Simulation summary

Task: estimate the r2SCAN result for orthorhombic YInAlN<sub>3</sub> [#44].
Answer: unit cell volume 143.7 Å³ and number of formula units Z 2

Q: What does r2SCAN+D3 give for trigonal catangasite (Ca<sub>3</sub>Ga<sub>3</sub>TaSi<sub>2</sub>O<sub>14</sub>) [#150]?
A: The unit cell volume is 280.1 Å³ and the number of atoms in the cell is 23.

Task: estimate the HSE06 result for orthorhombic Fr<sub>3</sub>KBrCl<sub>3</sub> [#38].
Answer: unit cell volume (16 atoms) 707.4 Å³

Task: estimate the r2SCAN result for trigonal Mg<sub>2</sub>SSe [#156].
Answer: unit cell volume 97.78 Å³ and number of formula units Z 1

Q: What does r2SCAN+D3(BJ) give for orthorhombic K<sub>2</sub>AuBi [#63]?
A: The unit cell volume is 546.9 Å³ and the number of formula units Z is 4.

Q: What does r2SCAN+SOC give for hexagonal TiMoPbC [#186]?
A: The unit cell volume is 124.0 Å³ and the number of formula units Z is 2.

Q: What does r2SCAN give for monoclinic Ag<sub>3</sub>In<sub>2</sub>(AsO<sub>4</sub>)<sub>3</sub> [#15]?
A: The unit cell volume (Z = 4) is 1070 Å³.

Q: What does optB88-vdW give for face-centered cubic titanium?
A: The unit cell volume (4 atoms) is 68.02 Å³.